First-principles data

compound  symmetry  functional  plasma frequency [eV]  rms Fermi velocity [×10⁵ m/s]  resistivity times mean free path [×10⁻¹⁶ Ω m²]
CaPtP  P2₁3, No. 198  r2SCAN  1.26  2.65  90.9